Simulation summary

| formula | space group | functional | N(E_F) [per eV per atom] |
|---|---|---|---|
| tetragonal La₄Ca₂Sb₃N₂ | I4/mmm, No. 139 | r2SCAN+rVV10 | 0.28 |